Simulation summary

Within DFT-r2SCAN, CeRuSi2 [P21/m] is found to have a distance to the convex hull of 0.0 meV atom⁻¹, an E_coh of 5.78 eV per atom, a N(E_F) of 0.58 per eV per atom, a bare Sommerfeld coefficient of 5.48 mJ/(mol K²) and a ρ of 6.69 g/cc.
Within DFT-r2SCAN, Nb6RuAu [No. 200] is found to have a distance to the convex hull of 0.0 meV atom⁻¹, an E_coh of 6.24 eV per atom, a N(E_F) of 0.62 per eV per atom, a bare Sommerfeld coefficient of 11.68 mJ/(mol K²), a ρ of 10.23 g/cc and a formation energy per atom including spin-orbit coupling of -0.217 eV per atom.